First-principles data

Ca5Cu6O12 [P2/c, No. 13]; DFT-r2SCAN; magnetic moment per formula unit 0.00 μB